First-principles data

DFT (r2SCAN) gives Na2Mo2O5(SeO3)2 (C2/c) an electric field gradient (EFG) Vzz at molybdenum nuclei of -6.91 ×10²¹ V/m², an electric field gradient asymmetry η at the molybdenum nucleus of 0.62, a magnitude of e²qQ/h at the Mo site of 3.68 MHz, a frequency of the uppermost Mo NQR line of 1.04 MHz, an electric field gradient (EFG) Vzz at selenium nuclei of -36.4 ×10²¹ V/m² and an electric field gradient asymmetry η at the selenium nucleus of 0.16. DFT (r2SCAN) predicts that Co₂SrSb₂ (I4/mmm) has an Im ε_inter at ħω = 0.5 eV of 24, an Im ε_inter at ħω = 0.75 eV of 19, an Im ε_inter at ħω = 1 eV of 13, an Im ε_inter at ħω = 1.25 eV of 15, an Im ε_inter at ħω = 1.5 eV of 16 and an Im ε_inter at ħω = 2 eV of 12. a thermal average over PBEsol's bands (fitted to HSE06's) predicts that wurtzite AlN (P63mc) has an electron conductivity effective mass (HSE06) of 0.313 m0. vdW-DF3-opt2 predicts that Mg₃B₄F₂ (P3̄m1) has a density ρ of 2.74 g/cc and a total density of states (TDOS) at EF of 0.173 per eV per atom. DFT (r2SCAN) gives Na3Si3N5 (P-1) a nearest-neighbour Si–N distance of 1.67 Å and a nearest-neighbour Na–N distance of 2.31 Å. r2SCAN+rVV10 predicts that MnLaFrSe₃ (Cmcm) has an average volume of francium atoms by Bader partitioning of 43.8 Å3, an average volume of lanthanum atoms by Bader partitioning of 21.9 Å3, an average volume of manganese atoms by Bader partitioning of 15.0 Å3 and an average volume of selenium atoms by Bader partitioning of 40.2 Å3. HSE06+D3(BJ) gives CS₂ (carbon bisulfide) (C2/c) a calculated band-gap energy of 3.70 eV. DFT (r2SCAN) predicts that Zn3SSe2 (I-4m2) (+0.8% biaxial strain in the (001) plane) has an atomic volume of 21.8 A^3/atom. r2SCAN with HSE06 band edges predicts that interstitial Zr in Sr2ZrO4 (Pbam) (in the growth that favours it most) (remark: further charges may be stable) has an E_form at the VBM (q = +3) of -6.84 eV, an E_form at the VBM (q = +2) of -3.78 eV, an E_form at the VBM (q = +1) of 0.11 eV and an E_form at the VBM (q = 0) of 4.38 eV. DFT (r2SCAN) predicts that Na₃Mg₆ScP₆O₂₄ (R3̄c) (remark: without LO-TO splitting) has an ω_max(Γ) of 1147 cm^-1. DFT (r2SCAN) predicts that SrHg (Pm-3m) has a formation energy per atom of -0.58 eV atom⁻¹. DFT (r2SCAN) gives InAuMgCa (Cmc2₁) a C11 of 87.8 GPa, a C12 of 46.6 GPa, a C13 of 50.2 GPa, a C22 of 81.7 GPa, a C23 of 34.6 GPa and a C33 of 84.8 GPa. PET-MAD-S 1.6 (machine-learned potential) gives Cu2ZnSnSe3Te (Cm) (+2.4% biaxial strain in the (001) plane) a frequency of the lowest Γ-point optical mode (negative values denote imaginary frequencies) of 60.61 cm^-1. HSE06+SOC predicts that p-type carriers in CsN₂H₅ (Pnma) (remark: The holes are so heavy that they may hop rather than move in bands, which the calculation assumes) has a maximum S²σ/τ at 300 K of 12 ×10¹⁰ W/(m K² s), a maximum S²σ/τ at 600 K of 13 ×10¹⁰ W/(m K² s) and a maximum S²σ/τ at 900 K of 12 ×10¹⁰ W/(m K² s). Boltzmann equation in r2SCAN, with As's mass set to 31 predicts that SnBeAsP (Cc) (temperature: 300, mass of: As, mass: 31.0) has an average lattice thermal conductivity at 300 K (BTE, r2SCAN) with the atomic mass of one element changed of 27.99 W/mK, a phonon thermal conductivity κph in the highest-κ direction at 300 K, from the Boltzmann equation with r2SCAN and a modified mass for one element of 29.06 W/mK, a lattice thermal conductivity along the least conductive direction at 300 K (BTE, r2SCAN, one element's atomic mass modified) of 27.36 W/mK, a κL,max/κL,min at 300 K (r²SCAN, BTE, mass of one element modified) of 1.06, a κ_lat (avg., isotopically pure, 300 K, r2SCAN-BTE, mass of one element modified) of 31.96 W/mK and an average phonon linewidth-to-frequency ratio at 300 K from the r2SCAN Boltzmann transport equation with the mass of one element modified of 0.31 %. DFT (r2SCAN) gives AlHf₇C₂N₂ (Pmm2) (under an applied pressure of 16 GPa) a mean density of states in a window of roughly ±0.4 eV centred on EF of 0.429 states/eV per atom.